Simulation summary

r2SCAN+rVV10 run on AgI (P63/mmc) finished: total spin moment = 0.00 μB per formula unit
r2SCAN+rVV10 run on As3F (P-3) finished: net magnetic moment per formula unit = 0.00 μB
r²SCAN run on CuIn2AsTe2 (I-4m2) finished: total magnetic moment per formula unit = 0.00 μB
r²SCAN run on NaLiCu₂F₈ (I422) finished: total magnetic moment per formula unit = 0.00 μB
r2SCAN+rVV10 run on K₂AgBi (P6₃/mmc) finished: total spin moment per formula unit = 0.00 μB
r2SCAN+rVV10 run on OsSbS (P21/c) finished: magnetic moment = 0.00 μB per formula unit
r²SCAN run on Ir₂Ge₅ (C2/c) finished: magnetic moment = 0.00 μB/formula unit
r2SCAN+U run on V₂O₅ (P2₁/c) finished: total spin moment = 0.00 μB per formula unit
r²SCAN run on LaAu₇Al₅ (Imm2) finished: total spin moment = 0.00 μB per formula unit
optB86b-vdW run on Fe5Ir (Amm2) (remark: doubtful) finished: magnetic moment = 0.00 μB/formula unit
r²SCAN run on NaMgI₃ (C2/c) finished: total magnetic moment = 0.00 μB per formula unit
r²SCAN run on Tb5AgTl4 (P4/mmm) (remark: 4f moments left out; the magnetic order is undecided) finished: total spin moment = 0.12 μB per formula unit
r2SCAN+rVV10 run on SmPd₂Ga₂ (I4/mmm) (remark: other calculations of this phase find no net moment) finished: net moment per formula unit = 6.04 μB
LAK run on Fe₄CoSn₂ (R-3m) (remark: another spin order may be lower) finished: total spin moment = 12.00 μB/formula unit
r2SCAN-L run on MnIn₂AlO₆ (R3) (remark: another spin order may be lower) finished: magnetic moment = 4.0 μB per formula unit
GGA-PBEsol run on Mg₃CuZn₂O₆ (P3m1) (remark: another spin order may be lower) finished: net magnetic moment = 0.53 μB per formula unit